Calculated properties

Formula & Symmetry & Method & Result \\
\hline
Cd2OSe & Pnma & DFT (r2SCAN) & unit-cell volume 325.2 Å³; number of atoms in the cell 16 \\
TiO$_{2}$(B) & C2/m & Buckingham (force field) & volume of the conventional unit cell (Z = 8) 286.5 Å³; volume per atom 11.94 Å³ \\
TiAg$_{2}$ & P6/mmm & rSCAN & unit-cell volume (Z = 1) 50.78 Å³ \\
MnPd9In2 & P4/mmm & DFT (r2SCAN) & unit cell volume 187.1 Å³; number of formula units Z 1 \\
HP-Bi2O3 & P31c & DFT-PBEsol & unit-cell volume (20 atoms) 307.9 Å³ \\
PbSe$_{2}$ & Pa-3 & DFT-PBEsol & conventional cell volume (12 atoms) 364.5 Å³ \\
GaNbO$_{3}$ & C2/m & DFT (r2SCAN) & volume of the conventional unit cell (20 atoms) 232.2 Å³ \\
Th2NBr3 & C2/m & r²SCAN+rVV10 & cell volume 655.0 Å³; number of formula units Z 4 \\